DFT results

crystal, symmetry, theory, result
Al3V3As8, P-6, PBEsol, volume of the unit cell (Z = 1) 315.5 Å³; volume per atom 22.53 Å³
ZrSnS2Se2, C2, PET-OMat-S (machine-learned potential), volume of the unit cell (12 atoms) 400.5 Å³
AgCuNiSn, F-43m, r²SCAN, unit-cell volume 241.3 Å³; number of formula units Z 4
K2Mo3O10, C2/c, revPBE+D3, unit cell volume (60 atoms) 1004 Å³